DFT results

Mg3CuGa12 in P4/mmm by DFT-r2SCAN (remark: metallic, and in good metals electrons carry most of the heat) => B/G ratio 9.66, longitudinal elastic wave velocity (v_l) 3.46 km s⁻¹, shear sound velocity 1.04 km s⁻¹, average acoustic velocity 1.19 km s⁻¹, Debye characteristic temperature 137 K, minimum phonon thermal conductivity 0.46 W/(m K)
KMg4PAs2 in P4/mmm, at 2 GPa by GLLB-SC => harmonic mean of the directional hole effective masses 0.657 m_0
BaRh(PO4)2 in #12 by DFT-r2SCAN => mean Bader basin volume V_Bader of Ba 24.9 Å³, mean Bader basin volume V_Bader of Rh 10.6 Å³, mean Bader basin volume V_Bader of P 2.9 Å³, mean Bader basin volume V_Bader of O 14.9 Å³
Hf2Nb3MoN6 in Amm2 by DFT-r2SCAN => lattice parameter a 5.575 Å, length of lattice vector b 3.003 Å, c lattice constant 15.55 Å, calculated density 10.40 g/cm3, average nearest-neighbor distance ⟨d_NN⟩ 2.193 Å
Y6TaO12 in #148 by DFT-r2SCAN => energy above the convex hull 20 meV/atom, E_coh 7.17 eV/atom, calculated density 5.85 g/cm3, E_form (SOC) -3.660 eV/atom
MnIr2 in #12 by BEEF-vdW (remark: not the ground state; doubtful) => mean atomic volume 13.4 Å^3/atom
PaHIBr in R3m by r2SCAN+rVV10 => imaginary part of the dielectric constant due to interband transitions at 3 eV 0.50, imaginary part of the dielectric constant due to interband transitions at 5 eV 4.2
Ag2SiSe3 in #9, hole transport by HSE06 with spin–orbit coupling => Seebeck coefficient S at T = 900 K and doping concentration 1e+18 cm⁻³ 756 μV K⁻¹, Seebeck coefficient S at T = 900 K and doping concentration 1e+19 cm⁻³ 558 μV K⁻¹, Seebeck coefficient S at T = 900 K and doping concentration 1e+20 cm⁻³ 360 μV K⁻¹, Seebeck coefficient S at T = 900 K and doping concentration 1e+21 cm⁻³ 161 μV K⁻¹